{"compound": "Ti₈Sn₂C₃N₃", "space_group": "No. 164", "method": "r2SCAN", "interband part of Im ε(ω) at a photon energy of 0.5 eV": 64, "interband part of Im ε(ω) at a photon energy of 0.75 eV": 47, "interband part of Im ε(ω) at a photon energy of 1 eV": 41, "interband part of Im ε(ω) at a photon energy of 1.25 eV": 32, "interband part of Im ε(ω) at a photon energy of 1.5 eV": 30, "interband part of Im ε(ω) at a photon energy of 2 eV": 25}